r²SCAN+rVV10 gives SrAs3 in #12 a highest vibration at Γ, without the longitudinal shift of 251 cm⁻¹, a lowest optical vibration of 50 cm⁻¹ and a frequency of Sr in step with its own copies of 113 cm⁻¹.